Computed values

* RuCo [C2/m]: DFT-PBE unit-cell volume 98.17 Å³, number of atoms in the cell 8
* KLaBi₂O₆ [R3]: DFT-r2SCAN unit-cell volume (hexagonal axes) 482.4 Å³, number of atoms in the cell 30, volume per atom 16.08 Å³
* Co3IrAl3Ga [Pmmm]: DFT-r2SCAN unit-cell volume (8 atoms) 95.85 Å³
* Na₅AgBi₂ [I-42d]: r2SCAN+rVV10 unit-cell volume 808.6 Å³, number of atoms in the cell 32, volume per atom 25.27 Å³
* V₃Mn₆Zn₂Cd [Cmmm]: SevenNet-0 (machine-learned potential) (remark: doubtful: it relaxed to a cell whose proportions differ from the given one's by over 8%) unit-cell volume 320.1 Å³, number of atoms in the cell 24, volume per atom 13.34 Å³
* Cu₆Sn [R-3m]: r2SCAN-L unit-cell volume (hexagonal axes, 21 atoms) 280.3 Å³
* rock-salt calcium oxide [Fm-3m]: DFT-PBE unit-cell volume (Z = 4) 113.1 Å³
* rhombohedral neodymium aluminum borate: DFT-r2SCAN unit-cell volume (hexagonal axes) 551.4 Å³, number of formula units Z 3
* half-Heusler ZrPtSn: DFT-r2SCAN unit-cell volume 259.6 Å³, number of formula units Z 4, volume per atom 21.63 Å³
* layered LiCoO2 [R-3m]: PET-MAD-S 1.6 (machine-learned potential) unit-cell volume (hexagonal axes, 12 atoms) 95.93 Å³, volume per atom 7.995 Å³
* W₅Cu [P4/mmm]: MACE-MPA-0 (machine-learned potential) unit-cell volume 92.28 Å³, number of formula units Z 1, volume per atom 15.38 Å³
* CsNaRhH₅ [Pmm2]: DFT-r2SCAN unit-cell volume 120.7 Å³, number of atoms in the cell 8, volume per atom 15.09 Å³
* Y₃CdAlS₇ [P6₃]: PET-MAD-S 1.6 (machine-learned potential) unit-cell volume (24 atoms) 511.3 Å³
* NbMoSe₄ [P-6m2]: PBE+D3(BJ) unit-cell volume 122.3 Å³, number of formula units Z 1
* NbW [Cmmm]: PW91 unit-cell volume (Z = 2) 68.14 Å³, volume per atom 17.04 Å³
* Mn₂Hf₃MoN₃ [P4/mmm]: DFT-r2SCAN unit-cell volume (9 atoms) 111.4 Å³